DFT results

Task: estimate the AM05 result for ScPt₂Ga (space group I4̄m2, no. 119).
Answer: conventional cell volume (Z = 2) 125.1 Å³